Computed values

YbIn2O4 in C2/m, +4.5% shear strain between [0001] and [1-100] | mTASK (remark: 4f levels left out) | computed direct gap Eg,dir 1.944 eV